formula & symmetry & case & theory & median free path (heat carriers) [nm] & median speed (heat carriers) [km/s] & median lifetime (heat carriers) [ps] \\
\hline
monoclinic scandium dioxide (ScO$_2$) & No. 12 & at 600 K & r²SCAN & 10 & 4.4 & 2.3 \\